| compound | symmetry | case | theory | Ir isomer shift δ (vs. Ir metal) [mm/s] |
|---|---|---|---|---|
| rhombohedral K₃Ba₃IrO₈ | R3̄m, No. 166 | 193Ir Mössbauer spectrum | r2SCAN | 1.18 |